When CaYPd6 (space group P-6m2) is calculated with DFT (r2SCAN), the number of electrons in occupied 4d states per Y atom is 1.9, the centroid of the occupied Y 4d PDOS (EF = 0) is -2.57 eV, the number of electrons in occupied 4d states per Pd atom is 9.5 and the centroid of the occupied Pd 4d PDOS (EF = 0) is -2.31 eV.
When MgSn5O6 (space group P4mm) (at 3 GPa) is calculated with r²SCAN+rVV10, the lattice constant a is 3.792 Å, the lattice parameter c is 13.31 Å, the density is 6.194 g/cm³ and the mean distance to the closest neighbouring atom is 2.141 Å.
We ran DFT (r2SCAN) on the (100) surface of Ba3In4Sn4 (space group Immm) (ending in Ba3In4Sn4 over Ba3In4Sn4) and found that its surface formation energy is 0.5 J/m^2.
When LaCu7O12 (space group Im-3) is calculated with DFT (r2SCAN), the electric field gradient Vzz at La is 0.00 ×10²¹ V/m², the electric field gradient Vzz at O is -14.2 ×10²¹ V/m², the electric field gradient asymmetry η at the oxygen nucleus is 0.15, the absolute value of the nuclear quadrupole coupling constant of oxygen is 8.80 MHz and the highest O NQR frequency is 2.63 MHz.
When LaMg2Cu (space group Cmcm) is calculated with DFT (r2SCAN), the real part of the dielectric function at 633 nm is -13 and the imaginary part of the dielectric function at 633 nm is 24.
When Ca2Mg3Si4 (space group C2/m) is calculated with DFT (r2SCAN), the imaginary part of the interband dielectric function at 3 eV is 17 and the imaginary part of the interband dielectric function at 5 eV is 7.0.
When the (20-1) face of dibismuth trisulfate (space group C2/c) (O termination above O and 2 O) is calculated with DFT (r2SCAN), the E − E_VBM of occupied surface states is 0.31 eV, the energy separation of unfilled surface states below the conduction-band bottom is 0.30 eV and the average surface stress (fxx + fyy)/2 (positive in tension) is 0.6 N/m.
When CoRhSi (space group P4/nmm) is calculated with DFT (r2SCAN), the minimum Rh–Si interatomic distance is 2.35 Å and the minimum Co–Si interatomic distance is 2.37 Å.
When MgIr2Si (space group Cmcm) is calculated with DFT (r2SCAN), the rigidity modulus is 92.4 GPa, the Young's modulus E is 240 GPa, the transverse contraction ratio is 0.30, the density is 12.7 g/cm³, the B is 193 GPa and the universal anisotropy index (5G_V/GR + KV/KR − 6) is 0.30.
We ran DFT (r2SCAN) on Ti3Ga2N (space group P4_132) and found that its rigidity modulus is 109 GPa, its Young's modulus E is 269 GPa, its transverse contraction ratio is 0.24, its density is 6.18 g/cm³, its B is 170 GPa and its universal anisotropy index (5G_V/GR + KV/KR − 6) is 0.00.
We ran DFT (r2SCAN) on Ba2Mg3ZnSn4 (space group P-4m2) and found that its V/N is 28 Å³ per atom.
We ran DFT (r2SCAN) on YPd2GeSi (space group I4mm) and found that its number of electrons in occupied 4p states per Ge atom is 3.0, its centroid of the occupied Ge 4p PDOS (EF = 0) is -3.50 eV, its number of electrons in occupied 3p states per Si atom is 2.9 and its centroid of the occupied Si 3p PDOS (EF = 0) is -3.75 eV.
When LiPTeO5 (space group P-1) is calculated with DFT (r2SCAN), the formation energy relative to the convex hull is 0.0 meV atom⁻¹, the cohesive energy is 4.64 eV atom⁻¹, the density is 4.06 g/cm³ and the formation energy E_f calculated with spin–orbit coupling (SOC) is -1.948 eV atom⁻¹.
We ran r²SCAN+rVV10 on C26H18I2N2Pd (space group P-1) and found that its absolute value of the nuclear quadrupole coupling constant of iodine is 956 MHz and its highest I NQR frequency is 286 MHz.
When electrons in Cs2NaHoCl6 (space group Fm-3m) is calculated with hybrid DFT (HSE06), the maximum power factor per unit relaxation time (PF/τ) at 300 K is 16 ×10¹⁰ W/(m K² s), the maximum power factor per unit relaxation time (PF/τ) at 600 K is 37 ×10¹⁰ W/(m K² s) and the maximum power factor per unit relaxation time (PF/τ) at 900 K is 47 ×10¹⁰ W/(m K² s).
We ran DFT (r2SCAN) on Hf2As3 (space group P4/nmm) and found that its B0 is 90 GPa.